orthorhombic CeTeCl in Pnma, #62 | r2SCAN+rVV10 | nearest neighbours (Ce–Cl): 2.97 Å | nearest neighbours (Ce–Te): 3.27 Å
hexagonal Ca5Sb3Br in P63/mcm, #193 | r2SCAN+rVV10 | nearest neighbours (Ca–Br): 2.99 Å | nearest neighbours (Ca–Sb): 3.15 Å
SrCuP2 in Cmcm | r2SCAN | nearest neighbours (P–P): 2.38 Å | nearest neighbours (Cu–P): 2.40 Å | nearest neighbours (Sr–P): 3.08 Å
monoclinic Cs2UO2F4 in C2/m, #12 | r2SCAN | nearest neighbours (U–O): 1.82 Å | nearest neighbours (U–F): 2.20 Å | nearest neighbours (Cs–F): 3.06 Å
KLiSb2Se4 in Cmcm | r2SCAN+rVV10 | nearest neighbours (Li–Se): 2.44 Å | nearest neighbours (Sb–Se): 2.85 Å | nearest neighbours (K–Se): 3.21 Å
tetragonal Ba5Mg4In4 in I4/m, #87 | r2SCAN | nearest neighbours (Mg–In): 2.98 Å | nearest neighbours (Ba–In): 3.54 Å
rhombohedral Ca2LaPaO6 in R3, #146 | r2SCAN | nearest neighbours (Pa–O): 2.19 Å | nearest neighbours (Ca–O): 2.31 Å | nearest neighbours (La–O): 2.37 Å
orthorhombic ScMoSi in Pnma, #62 | r2SCAN | nearest neighbours (Mo–Si): 2.52 Å | nearest neighbours (Sc–Si): 2.76 Å
orthorhombic Mg5Rh6In in Immm, #71 | r2SCAN | nearest neighbours (Mg–Rh): 2.67 Å | nearest neighbours (Rh–In): 2.71 Å
monoclinic Na2TeO4 in P21/c, #14 | r2SCAN | nearest neighbours (Te–O): 1.83 Å | nearest neighbours (Na–O): 2.24 Å
BaHf4N6 in Cmcm | r2SCAN | nearest neighbours (Hf–N): 2.03 Å | nearest neighbours (Ba–N): 2.65 Å
hexagonal TiMnB in P-62m, #189 | r2SCAN | nearest neighbours (Mn–B): 2.15 Å | nearest neighbours (Ti–B): 2.40 Å
orthorhombic Mn2Ru3Ga in Cmmm, #65 | r2SCAN | nearest neighbours (Mn–Ru): 2.57 Å | nearest neighbours (Ru–Ga): 2.59 Å
monoclinic C19H15NOS2 in P21, #4 | r2SCAN+rVV10 | nearest neighbours (H–N): 1.02 Å | nearest neighbours (C–H): 1.08 Å | nearest neighbours (C–O): 1.23 Å | nearest neighbours (C–C): 1.37 Å | nearest neighbours (C–S): 1.71 Å
cubic BaLaMgNbO6 in F-43m, #216 | r2SCAN | nearest neighbours (Nb–O): 1.98 Å | nearest neighbours (Mg–O): 2.05 Å | nearest neighbours (Ba–O): 2.84 Å | nearest neighbours (La–O): 2.84 Å
monoclinic Rb3InOS2 in C2/m, #12 | r2SCAN+rVV10 | nearest neighbours (In–O): 2.12 Å | nearest neighbours (In–S): 2.44 Å | nearest neighbours (Rb–O): 2.89 Å | nearest neighbours (Rb–S): 3.19 Å
Ca2CrTaO6 in C2/m | r2SCAN+U | nearest neighbours (Cr–O): 1.97 Å | nearest neighbours (Ta–O): 1.98 Å | nearest neighbours (Ca–O): 2.32 Å
BaCa2MgAg4 in R-3m | r2SCAN | nearest neighbours (Mg–Ag): 2.74 Å | nearest neighbours (Ca–Ag): 3.03 Å | nearest neighbours (Ba–Ag): 3.61 Å
Rh2SnBi in Pmc21 | r2SCAN | nearest neighbours (Rh–Sn): 2.63 Å | nearest neighbours (Rh–Bi): 2.68 Å
trigonal Mg2ZnF6 in P-3m1, #164 | r2SCAN | nearest neighbours (Mg–F): 1.97 Å | nearest neighbours (Zn–F): 2.03 Å
monoclinic C12H12N6O8 in P21/c, #14 | r2SCAN+rVV10 | nearest neighbours (H–N): 1.03 Å | nearest neighbours (C–H): 1.08 Å | nearest neighbours (C–O): 1.22 Å | nearest neighbours (O–N): 1.29 Å
TiV6W in Amm2 | r2SCAN | nearest neighbours (V–V): 2.62 Å | nearest neighbours (V–W): 2.62 Å | nearest neighbours (Ti–V): 2.63 Å
C16H17ClO4 in P-1 | r2SCAN+rVV10 | nearest neighbours (C–H): 1.08 Å | nearest neighbours (C–O): 1.36 Å | nearest neighbours (C–C): 1.38 Å | nearest neighbours (C–Cl): 1.74 Å
monoclinic Y2Te in C2/m, #12 | r2SCAN+rVV10 | nearest neighbours (Y–Te): 3.11 Å | nearest neighbours (Y–Y): 3.14 Å